{"formula": "tetragonal Ti2Rh4Ni2B", "sg": "I4/mmm", "xc": "MACE-MPA-0 (machine-learned potential)", "unit cell volume [Å³]": 233.6, "number of formula units Z": 2}
{"formula": "ScAg2Al", "sg": "P63/mmc", "xc": "r²SCAN", "unit cell volume [Å³]": 148.5, "number of atoms in the cell": 8, "volume per atom [Å³]": 18.56}
{"formula": "rhombohedral Rh4GaGe3", "sg": "R3", "xc": "r2SCAN+rVV10", "unit cell volume (hexagonal axes) [Å³]": 338.6, "number of atoms in the cell": 24}
{"formula": "brownmillerite Ca2Co2O5", "sg": "Ima2", "xc": "r2SCAN+U", "unit cell volume [Å³]": 427.7, "number of atoms in the cell": 36}
{"formula": "orthorhombic TaNbAg3", "sg": "Cmcm", "xc": "GGA-PBEsol", "unit cell volume [Å³]": 335.9, "number of formula units Z": 4, "volume per atom [Å³]": 16.80}
{"formula": "cubic HfTa", "sg": "Pm-3m", "xc": "HSE", "unit cell volume (Z = 1) [Å³]": 40.22}
{"formula": "orthorhombic Hf3N2O3", "sg": "Cmcm", "xc": "optB88-vdW", "unit cell volume (32 atoms) [Å³]": 452.1}
{"formula": "rhombohedral HfSeS", "sg": "R-3m", "xc": "r²SCAN", "unit cell volume (hexagonal axes, Z = 6) [Å³]": 461.7}